formula; symmetry; theory; remark; total spin moment [μB per formula unit]
Cu2CdZnF8; I422; DFT (r2SCAN); another spin order may be lower; 2.00
UPt3Be2; P6/mmm; DFT (PBE); -; 0.00
ZnAuCe2Si2; P-6m2; WC; another spin order may be lower; 1.32
CoBaGe; P4/nmm; r²SCAN+rVV10; -; 0.00
VBiPb2O6; P4/mmm; r²SCAN+rVV10; not the ground state; 1.03
Sn3Li; Pm-3m; DFT (r2SCAN); -; 0.00
MoHfTe2S2; P3m1; DFT (r2SCAN); -; 0.00
Cs3BAs2; C2/c; DFT (PBE); -; 0.00
NbRe2Rh5; Pmmn; DFT (r2SCAN); -; 0.00
C14H34B18CoOS4; P1; r²SCAN+rVV10; -; 1.00
Be4CrV; P-3m1; DFT (r2SCAN); -; 0.00
PbRhY; P-62m; DFT (r2SCAN); -; 0.00
TiZnBi2O6; P2; r²SCAN+D4; -; 0.00
VSn4Te10; P-3m1; BEEF-vdW; another spin order may be lower; 1.86
Ga4GeSb2S; I-42m; r²SCAN+rVV10; -; 0.00
Ni2AsO4Cl; I41/amd; DFT (r2SCAN); -; 0.00
Cu24As7S32I; Cm; r²SCANh; -; 0.00
AuSb2O6; C2/m; r²SCAN+rVV10; -; 0.00
Ga3Ni; P-3m1; DFT (r2SCAN); -; 0.00
Ni3Pt2La; P6/mmm; r²SCAN+rVV10; -; 1.84
LiPF6; R3; DFT (r2SCAN); -; 0.00
Au3Tl4Te4; P2/m; r²SCAN+rVV10; -; 0.00
Cu2Mn; P21/m; DFT (r2SCAN); -; 0.00
LiPb2FeO4; C2; r²SCAN+U; -; 0.00
Cu4SnGe; Cmcm; DFT (r2SCAN); -; 0.00
Mo2SnO5; P-1; r²SCAN+rVV10; -; 0.00
full-Heusler AuBa2Sb; -; r²SCAN+rVV10; -; 0.00
PbMgC2O6; R-3; DFT (r2SCAN); -; 0.00
PdP2; R-3; DFT (r2SCAN); -; 0.00
Mo2Ca3O9; Pnma; DFT (r2SCAN); -; 0.00
Mn2HfPb3O9; P-3m1; DFT (r2SCAN); -; 0.00
Ni5Co4Fe3; P4/mmm; vdW-DF2; another spin order may be lower; 17.23